First-principles data

formula	symmetry	theory	remark	net magnetic moment [μB per formula unit]
VAg4	C2/m, no. 12	DFT-LDA	-	0.00
HfO2 (hafnium(IV) oxide)	P42/nmc, no. 137	r2SCAN meta-GGA	-	0.00
Ni3Ga2Al	Cmcm, no. 63	r2SCAN meta-GGA	-	0.00
SrTi2SnO6	Amm2, no. 38	r2SCAN meta-GGA	-	0.00
HoPtGa	Pnma, no. 62	r2SCAN meta-GGA	4f moments left out	0.00
Ca2H(BH4)3	Pm	r2SCAN meta-GGA	-	0.00
Sc2SnTe4	Pnma	HSE06 hybrid DFT	-	0.00
CePdIn4	Cmcm	HSE06 hybrid DFT	other calculations of this phase find no net moment	1.03
Ca2FeAl2O6	P1	PBE+U	another spin order may be lower	3.82
Co8FeRu5Ni2	I-42m, no. 121	r2SCAN meta-GGA	another spin order may be lower	24.48
CsIF2	R-3m, no. 166	r2SCAN+rVV10	-	0.00
BaMn2As2O8	R-3, no. 148	r2SCAN meta-GGA	-	0.00
Mg3Ta6O11	P-3m1, no. 164	GGA-PBE	-	0.00
Ba2Pd3O4Cl2	I4/mmm	HSE06 hybrid DFT	-	0.00
Pt2Ga3	P-3m1, no. 164	r2SCAN meta-GGA	-	0.00
Mn4AsP3	Pmm2, no. 25	r2SCAN meta-GGA	-	0.00
SrCu2In2	C2/m, no. 12	r2SCAN meta-GGA	-	0.00
BeWN2	P63mc	HSE06 hybrid DFT	-	0.00
BaMnSi3O9	P-6c2, no. 188	r2SCAN+U	-	0.00
RaSc2O4	Pnma, no. 62	r2SCAN meta-GGA	-	0.00
Cu3ZnInSnO6	P-6c2, no. 188	HSE06 hybrid DFT	-	0.00
Be8SiB4	R3m, no. 160	r2SCAN meta-GGA	-	0.00
NiW2O6	P42/mnm	r2SCAN+U	-	0.00
WMo2NiB3	Cmcm	r2SCAN meta-GGA	-	0.00
Y2FeC2	C2/m, no. 12	v2-sregTM	other calculations of this phase find no net moment	0.92
Co2BeSi	Fm-3m	r2SCAN meta-GGA	-	0.00
NbNiAl	Amm2, no. 38	r2SCAN meta-GGA	the magnetic order is undecided	0.65
Sr3WCr2MnCu2	P-3m1	r2SCAN meta-GGA	-	0.00
Ba2ThO4	Pbam, no. 55	r2SCAN+rVV10	-	0.00
Mn2NiPt9	P-3m1, no. 164	optB88-vdW	another spin order may be lower	9.37
TiV2C3	I4/mmm	r2SCAN meta-GGA	-	0.00
Sr2BN2Cl	Pnma, no. 62	r2SCAN meta-GGA	-	0.00